Computed values

formula & space group & system & theory & remark & result \\
\hline
Ba1 O8 V2 Zr1 & P-3m1 & - & r2SCAN & - & splitting of the top two valence bands 0.12 eV \\
C$_{12}$H$_{11}$N$_{3}$ & P2$_{1}$ & - & r²SCAN+rVV10 & - & average volume of carbon atoms by Bader partitioning 11.0 Å³; average volume of hydrogen atoms by Bader partitioning 6.3 Å³; average volume of nitrogen atoms by Bader partitioning 12.1 Å³ \\
TiAs2O7 & C2/c & interstitial H & r²SCAN with HSE06 band edges & - & full width at half maximum of the emission band at 300 K for hole capture at charge 0 0.66 eV \\
C6 Cs2 K1 Mn1 N6 & P2$_{1}$/c & - & r2SCAN & - & square root of the per-axis mean-square displacement (MSD) of Cs at 0 K 0.059 Å; square root of the per-axis mean-square displacement (MSD) of K at 0 K 0.066 Å; square root of the per-axis mean-square displacement (MSD) of Mn at 0 K 0.051 Å; square root of the per-axis mean-square displacement (MSD) of C at 0 K 0.075 Å; square root of the per-axis mean-square displacement (MSD) of N at 0 K 0.094 Å \\
Cu1 F1 Sr1 Te1 & P4/nmm & Te on the F site, in the growth that favours it most & r²SCAN with HSE06 band edges & - & defect formation energy E^f for a mid-gap Fermi level 3.05 eV \\
Cs1 La1 O1 Te1 & R3m & - & r2SCAN & - & electron band mass 0.62 m0 \\
H1 K2 S4 Sb1 Zn1 & P-1 & - & r2SCAN & - & formation energy -0.92 eV atom⁻¹ \\
Ag1 Ca3 Cu1 Mg1 & I4/mmm & - & r²SCAN+SOC & - & volume per atom 26.2 Å3/atom \\
As2 Ca5 Sb2 (001) surface & Cmce & outermost layer 2 Ca, subsurface Sb, from the bulk band edges & r²SCAN+rVV10 & - & surface ionization potential 3.01 eV \\
Au1 In4 Ni1 & P4/mmm & neutral vacancy on the In sublattice, 24-atom cell, from the pure elements & AM05 & doubtful: it includes the strain energy of another functional's geometry & E$_{form}$ 1.61 eV \\
Ga1 Ge4 S40 V20 & I-4 & - & HSE06 & - & calculated VBM–CBM gap 0.87 eV \\
K8SnP4 & Fd-3m & - & r²SCAN+rVV10 & - & number of electrons in occupied 3p states per K atom 6.0; VBM-referenced center of mass of the occupied K 3p partial DOS -14.47 eV; number of electrons in occupied 5s states per Sn atom 1.3; VBM-referenced center of mass of the occupied Sn 5s partial DOS -7.23 eV; number of electrons in occupied 5p states per Sn atom 2.4; number of electrons in occupied 3p states per P atom 4.5 \\